DFT results

Formula, Symmetry, Case, Functional, Electron-phonon coupling strength λ, Conduction-electron mean free path at 300 K [nm]
V6C3N2, C2/m, on the lattice of Ti6C3N2, DFT (PBEsol), 0.629, 2.692
HfNi₄Ga, "Cmmm, no. 65", -, r2SCAN meta-GGA, 0.294, 7.026
NbAl, "Cm, no. 8", -, DFT (PBEsol), 0.559, 2.355
CaAuAg, "Imma, no. 74", at the lattice parameters of CaRhAg, r2SCAN meta-GGA, 0.386, 8.969
ScTi₂N₃, "Immm, no. 71", -, r2SCAN meta-GGA, 0.556, 4.893